Computed values

Within r2SCAN, Ag1 F4 Hg1 (I4/mcm, No. 140) is found to have an atomic volume of 14 Å³ per atom. C1 Li1 N1 O1 (R3m, No. 160) was studied in r2SCAN, where its atomic volume equals 11 Å³ per atom. Within PBE, H3 Si2 (Cmce, No. 64) is found to have an atomic volume of 18 Å³ per atom. Zr3Cu3Sb4 (I-43d) was studied in r2SCAN, where its atomic volume equals 20 Å³ per atom. B3 Ni3 Rh3 Sc1 (P6$_3$mc, No. 186) was studied in r2SCAN, where its atomic volume equals 11 Å³ per atom. Within EAM (force field), Ag1 Al3 (P4/mmm, No. 123) is found to have an atomic volume of 17 Å³ per atom. Al1 B6 V2 (R$\bar{3}$m, No. 166) was studied in r2SCAN, where its atomic volume equals 8 Å³ per atom. Within r2SCAN, P1 Pt1 S1 (P2$_1$/c, No. 14) is found to have an atomic volume of 18 Å³ per atom.